Calculated properties

Q: What does DFT-r2SCAN give for Ba$_2$CuAu$_6$In intermetallic (space group C2/m)?
A: The number of electrons in occupied 5s states per In atom is 1.4, the mean energy of the filled indium 5s states measured from the Fermi level is -6.17 eV, the number of electrons in occupied 5p states per In atom is 2.7 and the mean energy of the filled indium 5p states measured from the Fermi level is -3.04 eV.

Q: What does r2SCAN+rVV10 give for C$_{14}$H$_{12}$N$_2$O$_3$ (space group P$\bar{1}$)?
A: The number of electrons in occupied 2p states per N atom is 3.7 and the centroid of the occupied N 2p PDOS (E$_{VBM}$ = 0) is -4.56 eV.

Q: What does DFT-r2SCAN give for the tungsten ruthenium boride WRuB (space group Pnma)?
A: The number of electrons in occupied 5d states per W atom is 4.8, the mean energy of the filled tungsten 5d states measured from the Fermi level is -3.18 eV, the number of electrons in occupied 4d states per Ru atom is 7.1, the mean energy of the filled ruthenium 4d states measured from the Fermi level is -3.43 eV, the number of electrons in occupied 2p states per B atom is 2.5 and the mean energy of the filled boron 2p states measured from the Fermi level is -4.39 eV.

Task: estimate the DFT-r2SCAN result for La$_2$MgIn$_8$ intermetallic (space group P4/mmm).
Answer: number of electrons in occupied 5d states per La atom 2.5, mean energy of the filled lanthanum 5d states measured from the Fermi level -2.23 eV, number of electrons in occupied 4f states per La atom 0.1, mean energy of the filled lanthanum 4f states measured from the Fermi level -1.13 eV, number of electrons in occupied 5s states per In atom 1.2 and mean energy of the filled indium 5s states measured from the Fermi level -5.19 eV

Task: estimate the DFT-r2SCAN result for CoRh$_2$Ir$_8$ intermetallic (space group C2/m).
Answer: number of electrons in occupied 3d states per Co atom 7.6, mean energy of the filled cobalt 3d states measured from the Fermi level -2.70 eV, number of electrons in occupied 4d states per Rh atom 8.2, mean energy of the filled rhodium 4d states measured from the Fermi level -3.37 eV, number of electrons in occupied 5d states per Ir atom 7.8 and mean energy of the filled iridium 5d states measured from the Fermi level -3.85 eV

Q: What does r2SCAN+U give for the actinium cadmium manganese oxide Ac$_2$CdMnO$_6$ (space group C2/m)?
A: The number of electrons in occupied 4d states per Cd atom is 9.9, the centroid of the occupied Cd 4d PDOS (E$_{VBM}$ = 0) is -6.68 eV, the number of electrons in occupied 3d states per Mn atom is 4.8, the centroid of the occupied Mn 3d PDOS (E$_{VBM}$ = 0) is -3.47 eV, the number of electrons in occupied 6d states per Ac atom is 1.1 and the centroid of the occupied Ac 6d PDOS (E$_{VBM}$ = 0) is -2.45 eV.

Q: What does DFT-r2SCAN give for RbVO$_6$HP (space group Pbca)?
A: The number of electrons in occupied 4p states per Rb atom is 6.0, the centroid of the occupied Rb 4p PDOS (E$_{VBM}$ = 0) is -7.92 eV, the number of electrons in occupied 3d states per V atom is 2.9, the centroid of the occupied V 3d PDOS (E$_{VBM}$ = 0) is -3.14 eV, the number of electrons in occupied 1s states per H atom is 0.4 and the centroid of the occupied H 1s PDOS (E$_{VBM}$ = 0) is -7.56 eV.

Q: What does DFT-r2SCAN give for the beryllium gallium fluoride BeGaF$_5$ (space group C2/c)?
A: The number of electrons in occupied 4s states per Ga atom is 0.4, the centroid of the occupied Ga 4s PDOS (E$_{VBM}$ = 0) is -5.39 eV, the number of electrons in occupied 4p states per Ga atom is 0.6, the centroid of the occupied Ga 4p PDOS (E$_{VBM}$ = 0) is -3.22 eV, the number of electrons in occupied 2p states per F atom is 5.6 and the centroid of the occupied F 2p PDOS (E$_{VBM}$ = 0) is -1.58 eV.

Task: estimate the DFT-r2SCAN result for Mg4Ir2InSi (space group P-6m2).
Answer: number of electrons in occupied 5d states per Ir atom 8.5, mean energy of the filled iridium 5d states measured from the Fermi level -2.58 eV, number of electrons in occupied 5s states per In atom 1.4, mean energy of the filled indium 5s states measured from the Fermi level -6.25 eV, number of electrons in occupied 5p states per In atom 2.8 and mean energy of the filled indium 5p states measured from the Fermi level -3.15 eV

Task: estimate the r2SCAN+rVV10 result for the calcium titanium telluride CaTi$_4$Te$_8$ (space group R$\bar{3}$m).
Answer: number of electrons in occupied 3d states per Ti atom 2.8, mean energy of the filled titanium 3d states measured from the Fermi level -2.32 eV, number of electrons in occupied 5s states per Te atom 1.8, mean energy of the filled tellurium 5s states measured from the Fermi level -11.37 eV, number of electrons in occupied 5p states per Te atom 4.6 and mean energy of the filled tellurium 5p states measured from the Fermi level -2.98 eV

Task: estimate the r2SCAN+U result for spiroffite (Mn$_2$Te$_3$O$_8$).
Answer: number of electrons in occupied 3d states per Mn atom 5.2, centroid of the occupied Mn 3d PDOS (E$_{VBM}$ = 0) -2.16 eV, number of electrons in occupied 5s states per Te atom 1.4, centroid of the occupied Te 5s PDOS (E$_{VBM}$ = 0) -9.19 eV, number of electrons in occupied 5p states per Te atom 1.9 and centroid of the occupied Te 5p PDOS (E$_{VBM}$ = 0) -5.07 eV

Q: What does DFT-r2SCAN give for NbAlB (space group Cmcm)?
A: The number of electrons in occupied 4d states per Nb atom is 4.3, the mean energy of the filled niobium 4d states measured from the Fermi level is -2.79 eV, the number of electrons in occupied 3p states per Al atom is 2.1, the mean energy of the filled aluminum 3p states measured from the Fermi level is -3.64 eV, the number of electrons in occupied 2p states per B atom is 2.5 and the mean energy of the filled boron 2p states measured from the Fermi level is -4.65 eV.

Q: What does DFT-r2SCAN give for V4GaAl3 (space group C2/m)?
A: The number of electrons in occupied 3d states per V atom is 4.0, the mean energy of the filled vanadium 3d states measured from the Fermi level is -1.97 eV, the number of electrons in occupied 4s states per Ga atom is 1.1, the mean energy of the filled gallium 4s states measured from the Fermi level is -7.66 eV, the number of electrons in occupied 4p states per Ga atom is 2.5 and the mean energy of the filled gallium 4p states measured from the Fermi level is -3.97 eV.

Q: What does DFT-r2SCAN give for the hafnium zirconium niobium oxide Hf$_2$ZrNbO (space group P4/mmm)?
A: The number of electrons in occupied 5d states per Hf atom is 2.8, the mean energy of the filled hafnium 5d states measured from the Fermi level is -2.14 eV, the number of electrons in occupied 4d states per Zr atom is 2.9, the mean energy of the filled zirconium 4d states measured from the Fermi level is -1.99 eV, the number of electrons in occupied 4d states per Nb atom is 4.3 and the mean energy of the filled niobium 4d states measured from the Fermi level is -1.59 eV.

Q: What does DFT-r2SCAN give for Mo$_2$Cr intermetallic (space group P$\bar{3}$m1)?
A: The number of electrons in occupied 4d states per Mo atom is 5.2, the mean energy of the filled molybdenum 4d states measured from the Fermi level is -2.78 eV, the number of electrons in occupied 3d states per Cr atom is 4.9 and the mean energy of the filled chromium 3d states measured from the Fermi level is -2.33 eV.

Task: estimate the r2SCAN+rVV10 result for C$_{10}$H$_8$Cl$_2$CuN$_2$ (space group C2/c).
Answer: number of electrons in occupied 2p states per C atom 2.6, centroid of the occupied C 2p PDOS (E$_{VBM}$ = 0) -5.36 eV, number of electrons in occupied 3p states per Cl atom 5.6 and centroid of the occupied Cl 3p PDOS (E$_{VBM}$ = 0) -1.83 eV

Q: What does DFT-r2SCAN give for CeAcPa2O8 (space group I-4m2)?
A: The number of electrons in occupied 2p states per O atom is 4.6 and the centroid of the occupied O 2p PDOS (E$_{VBM}$ = 0) is -4.89 eV.

Q: What does r2SCAN+rVV10 give for the cesium manganese niobium selenide Cs$_2$MnNbSe$_4$ (space group Fddd)?
A: The number of electrons in occupied 5p states per Cs atom is 6.0, the centroid of the occupied Cs 5p PDOS (E$_{VBM}$ = 0) is -9.25 eV, the number of electrons in occupied 3d states per Mn atom is 5.4, the centroid of the occupied Mn 3d PDOS (E$_{VBM}$ = 0) is -3.18 eV, the number of electrons in occupied 4d states per Nb atom is 4.1 and the number of electrons in occupied 4p states per Se atom is 4.8.

Q: What does DFT-r2SCAN give for the lanthanum iron silicide LaFe$_4$Si$_4$ (space group I4/m)?
A: The number of electrons in occupied 5d states per La atom is 2.3, the mean energy of the filled lanthanum 5d states measured from the Fermi level is -2.93 eV, the number of electrons in occupied 4f states per La atom is 0.2, the mean energy of the filled lanthanum 4f states measured from the Fermi level is -1.69 eV, the number of electrons in occupied 3d states per Fe atom is 6.9 and the mean energy of the filled iron 3d states measured from the Fermi level is -2.70 eV.

Task: estimate the DFT-r2SCAN result for Sr$_2$In$_5$Sn intermetallic (space group I4mm).
Answer: number of electrons in occupied 5p states per Sn atom 3.0 and mean energy of the filled tin 5p states measured from the Fermi level -2.18 eV

Q: What does DFT-r2SCAN give for the barium gadolinium oxide Ba$_2$GdO$_4$ (space group I4/mmm)?
A: The number of electrons in occupied 2p states per O atom is 5.0 and the mean energy of the filled oxygen 2p states measured from the Fermi level is -1.63 eV.

Q: What does DFT-r2SCAN give for Ti$_6$CTe (space group R$\bar{3}$m)?
A: The number of electrons in occupied 5p states per Te atom is 4.3 and the mean energy of the filled tellurium 5p states measured from the Fermi level is -5.44 eV.

Q: What does DFT-r2SCAN give for the thallium yttrium molybdenum oxide TlYMo$_2$O$_8$ (space group P$\bar{3}$m1)?
A: The number of electrons in occupied 4d states per Mo atom is 3.4, the centroid of the occupied Mo 4d PDOS (E$_{VBM}$ = 0) is -3.50 eV, the number of electrons in occupied 2p states per O atom is 4.8 and the centroid of the occupied O 2p PDOS (E$_{VBM}$ = 0) is -1.78 eV.

Task: estimate the DFT-r2SCAN result for VFe$_2$Co intermetallic (space group P4/mmm).
Answer: number of electrons in occupied 3d states per V atom 4.0, mean energy of the filled vanadium 3d states measured from the Fermi level -2.76 eV, number of electrons in occupied 3d states per Fe atom 6.7, mean energy of the filled iron 3d states measured from the Fermi level -3.42 eV, number of electrons in occupied 3d states per Co atom 7.7 and mean energy of the filled cobalt 3d states measured from the Fermi level -3.05 eV